First-principles data

Calculations on V_Se in Ba2OSe in Pmn21, no. 31 with r2SCAN+rVV10 with HSE06 band edges (remark: further charges may be stable) yield a PL FWHM (300 K, hole capture, initial charge +1) of 0.42 eV.
Calculations on Al_Si in BaMgO8Si2Sr2 in P-3m1, no. 164 with r2SCAN with HSE06 band edges yield a spectral width of the emission at T = 300 K (e⁻ capture, initial q = 0) of 0.63 eV.
Calculations on Cl_O in α-zinc metaphosphate (site 8f at 0.15 0.26 0.19) with r2SCAN with HSE06 band edges yield a PL FWHM (300 K, hole capture, initial charge -1) of 0.82 eV.
Calculations on As_S in P6S18Zn4 in C2/m, no. 12 (site 4i at 0.4 0 0.12) with r2SCAN+rVV10 with HSE06 band edges yield a PL FWHM (300 K, hole capture, initial charge -1) of 0.54 eV.
Calculations on V_Mg in InMg2N4P in Pmn21, no. 31 with r2SCAN with HSE06 band edges yield a spectral width of the emission at T = 300 K (e⁻ capture, initial q = -1) of 0.59 eV.
Calculations on O_i in BaGeO6Te in P312, no. 149 with r2SCAN with HSE06 band edges yield a spectral width of the emission at T = 300 K (e⁻ capture, initial q = +1) of 0.83 eV.
Calculations on Gd_La in La6O12W in R-3, no. 148 with r2SCAN with HSE06 band edges (remark: further charges may be stable) yield a spectral width of the emission at T = 300 K (e⁻ capture, initial q = +1) of 0.69 eV.
Calculations on Mg_i in rutile titanium(IV) oxide with HSE (remark: further charges may be stable) yield a PL FWHM (300 K, hole capture, initial charge +1) of 0.65 eV.
With r2SCAN with HSE06 band edges, we obtain for Ta_Ga in gallium mononitride (remark: further charges may be stable) a PL FWHM (300 K, hole capture, initial charge +1) of 0.52 eV.
Calculations on V_S in SSe3Sr4 in P4/mmm, no. 123 with r2SCAN+rVV10 with HSE06 band edges (remark: further charges may be stable) yield a spectral width of the emission at T = 300 K (e⁻ capture, initial q = +2) of 0.44 eV.
With r2SCAN+rVV10 with HSE06 band edges, we obtain for C on Sb's site in Ba3Sr3Sb2N2 in P63/mmc (site 2a at 0 0 0) a PL FWHM (300 K, hole capture, initial charge -1) of 0.31 eV.
With HSE, we obtain for Ta on Ga's site in wolframite-type GaTaO4 in P2/c a PL FWHM (300 K, hole capture, initial charge +1) of 0.65 eV.